Simulation summary

## wurtz-stannite Cu2CdSiS4, electrons as charge carriers
HSE06 with spin–orbit coupling results
Seebeck coefficient S at T = 300 K and doping concentration 1e+18 cm⁻³: -311 μV/K
Seebeck coefficient S at T = 300 K and doping concentration 1e+19 cm⁻³: -135 μV/K
Seebeck coefficient S at T = 300 K and doping concentration 1e+20 cm⁻³: -37 μV/K

## NaBiSn2O6 (Imm2, #44)
MACE-MPA-0 (machine-learned potential) results
frequency of the lowest Γ-point optical mode (negative values denote imaginary frequencies): -72.25 1/cm

## P63/mmc WS2(0001) on P-43m Cu3NbS4(110)
r2SCAN+rVV10 with HSE06 band edges results
valence band offset of the film with respect to the substrate: -0.204 eV
conduction band offset of the film with respect to the substrate: -1.28 eV

## Ac3AuO6 (P2/m, #10)
r2SCAN results
elastic stiffness C44: 29.6 GPa
elastic stiffness C55: 61.7 GPa
elastic stiffness C66: 51.0 GPa
elastic stiffness C15: -8.9 GPa
elastic stiffness C25: -8.7 GPa
elastic stiffness C35: -26.7 GPa

## ordered PbZr0.2Ti0.8O3 (Cmm2, #35), thallium atom occupying a lead lattice site, Wyck. 2a, frac. coords. 0 0 0, most defect-favoring growth limit
r2SCAN with HSE06 band edges results
remark: further charges may be stable
defect formation energy ΔH_D,q (q = +1, E_F = E_V): 0.48 eV
defect formation energy ΔH_D,q (q = -1, E_F = E_V): 1.60 eV

## TaW3 (Immm), +1% biaxial strain in the (001) plane
PET-OMAD-S (machine-learned potential) results
frequency of the lowest Γ-point optical mode (negative values denote imaginary frequencies): 140.4 1/cm

## monoclinic Bi2In4S9(101) grown on anosovite-type Ta3N5(001)
r2SCAN+rVV10 with HSE06 band edges results
valence band offset of the film with respect to the substrate: -0.507 eV

## Ag2Zn (I4/mmm, #139), ε_biax = +1.2% in the (100) plane
PBEsol results
remark: without LO-TO splitting
highest optical phonon frequency at Γ: 172 1/cm